Calculated properties

## Pt$_{2}$Se$_{3}$Te (No. 156)
rVV10 results
softest optical mode frequency at q = 0 (negative if unstable): 33.43 cm^-1

## CeGdCu$_{2}$O$_{2}$Te$_{2}$ (No. 99)
DFT-r2SCAN results
principal EFG component V$_{zz}$ at the Gd site: 18.3 ×10²¹ V/m²
η$_{Q}$(Gd): 0.07
magnitude of the Gd quadrupole coupling constant: 563 MHz
highest-frequency Gd NQR line: 282 MHz
principal EFG component V$_{zz}$ at the Cu site: -0.61 ×10²¹ V/m²
η$_{Q}$(Cu): 0.50

## La$_{2}$YHfP$_{4}$ (No. 10)
DFT-r2SCAN results
Fermi-level density of states: 0.22 per eV per atom

## Pd$_{6}$Au$_{3}$Te (No. 11)
DFT-r2SCAN results
5p orbital population per Te atom (occupied states): 3.8
normalized first moment of the occupied Te 5p projected density of states about E$_{F}$: -5.17 eV

## InAlPSb (No. 9)
DFT-r2SCAN results
harmonic mean of the directional hole effective masses: 0.191 mₑ

## SrCa$_{3}$O$_{4}$ (No. 65)
DFT-r2SCAN results
crystal density: 3.86 g/cm3
energy above the lowest-energy combination of other phases: 29 meV atom⁻¹
cohesive energy per atom: 5.55 eV/atom

## Sr$_{2}$ZrPbO$_{6}$ (No. 146)
DFT-PBEsol results
average electronic part of the relative permittivity: 5.045
direction-averaged n(0): 2.246
refractive index difference n$_{e}$ − n$_{o}$: -0.038

## YZn$_{3}$N$_{3}$ (No. 194), free carriers (electrons)
r2SCAN + SOC results
thermopower S with 1e+18 carriers/cm³ at 300 K: -264 uV/K
thermopower S with 1e+19 carriers/cm³ at 300 K: -100 uV/K
thermopower S with 1e+20 carriers/cm³ at 300 K: -30 uV/K

## Y$_{3}$SnB (No. 221)
DFT-r2SCAN results
Y–B nearest-neighbor distance: 2.51 Å
Y–Sn nearest-neighbor distance: 3.55 Å

## 1L-SrFI/1L-germanium monosulfide
r2SCAN+rVV10 results
binding energy E$_{b}$: 12.2 meV/Å²
interlayer distance: 3.52 Å
dipole-induced potential step at the interface: -0.138 eV

## FePdCu2 (P4mm), -2% uniaxial strain along [100]
DFT-r2SCAN results
volume: 12.6 Å³/atom

## Sr3CoO5 (I4/mcm)
r2SCAN+U results
volume: 14.7 Å³/atom

## AsP (No. 12), carbon incorporated on the phosphorus sublattice (CP)
DFT-HSE06 results
(+/0) thermodynamic transition level above the valence band edge: 0.22 eV
(+/0) thermodynamic transition level below the conduction band edge: 0.04 eV

## Fm-3m hafnium nitride (100) on a P-4m2 InGaP$_{2}$(112) [zincblende (110)] substrate
r2SCAN+rVV10 results
remark: this method failed a lab check: work of separation
separation work: 1.74 J/m2

## La$_{0.7}$Mg$_{0.3}$O$_{1.35}$/4H-SiC heterojunction
DFT-r2SCAN results
remark: a learned potential made the glass
insulator density: 5.344 g/cm3
ε$_{inf}$ (insulator): 3.833

## RbCs$_{2}$TeF (No. 123)
DFT-PBEsol results
compression modulus: 19 GPa

## Sr10Sb4O3 (I4/mmm)
r2SCAN+rVV10 results
compression modulus: 47 GPa

## Ti$_{2}$PtSi$_{2}$ (No. 71)
DFT-r2SCAN results
DOS within ~0.2 eV of E$_{F}$: 0.649 states/eV per atom
intraband plasma frequency ω$_{p}$ (isotropic average): 3.840 eV
⟨ρλ⟩ (orientational average): 12.71 10⁻¹⁶ Ω m²

## CaAgVO4 (Pnma), holes
HSE06 + SOC results
peak thermoelectric power factor per relaxation time at 300 K: 23 ×10¹⁰ W/(m K² s)
peak thermoelectric power factor per relaxation time at 600 K: 41 ×10¹⁰ W/(m K² s)
peak thermoelectric power factor per relaxation time at 900 K: 49 ×10¹⁰ W/(m K² s)

## YCo$_{2}$P$_{2}$ (No. 139), (100) biaxial strain, ε = -1.6%
OFR2 results
magnetic moment per atom: 0.27 μB per atom

## Sr$_{5}$Sn$_{2}$P$_{6}$ (No. 55), 300 K
r2SCAN+rVV10 results
phonon frequency below which 50% of the heat is carried: 48 cm^-1
phonon frequency below which 90% of the heat is carried: 112 cm^-1

## RuP$_{3}$O$_{9}$ (No. 2), 600 K
DFT-r2SCAN results
phonon frequency below which 50% of the heat is carried: 57 cm^-1
phonon frequency below which 90% of the heat is carried: 287 cm^-1

## HOF (No. 19), at 3 gigapascals
rVV10 results
softest optical mode frequency at q = 0 (negative if unstable): 98.36 cm^-1

## Sc2Ir (Fd-3m)
DFT-r2SCAN results
pressure derivative of the highest mode frequency: 3.1 cm-1/GPa
mode Grüneisen parameter of the highest-frequency phonon: 1.30
lowest mode Grüneisen constant from 50 cm-1 upwards: 0.6
B: 122 GPa

## MnCoP$_{6}$ (No. 12), neutral manganese-site vacancy (VMn), relative to the pure elements, supercell of 32 atoms
MACE-MPA-0 (machine-learned potential) results
E$_{f}$: 3.33 eV

## YMg2Ni2 (I4/mmm)
DFT-r2SCAN results
modulus of elasticity in shear: 21.8 GPa
elastic modulus (E): 59.8 GPa
ν: 0.37
crystal density: 4.64 g/cm3
bulk modulus under hydrostatic loading: 76.7 GPa
universal anisotropy index A^U: 0.76

## InB$_{2}$P$_{2}$Sb (No. 156)
vdW-DF3-opt1 results
volume: 18.2 Å³/atom

## PrB$_{6}$ (No. 221)
DFT-r2SCAN results
heat of formation: -0.55 eV/atom

## CuNb$_{2}$O$_{6}$(001) surface (No. 14)
DFT-r2SCAN results
E$_{surf}$: 0.71 J/m2

## WPtAu (No. 129)
DFT-r2SCAN results
imaginary part of the interband dielectric function at 3 eV: 16
imaginary part of the interband dielectric function at 5 eV: 9.3

## RbBa$_{2}$V$_{2}$F$_{11}$ (No. 139)
r2SCAN+U results
V–F nearest-neighbor distance: 1.92 Å
Ba–F nearest-neighbor distance: 2.79 Å
Rb–F nearest-neighbor distance: 3.05 Å

## C$_{5}$HBrClN$_{3}$S (No. 14)
r2SCAN+rVV10 results
principal EFG component V$_{zz}$ at the Cl site: 34.6 ×10²¹ V/m²
η$_{Q}$(Cl): 0.18
magnitude of the Cl quadrupole coupling constant: 68.4 MHz
highest-frequency Cl NQR line: 34.4 MHz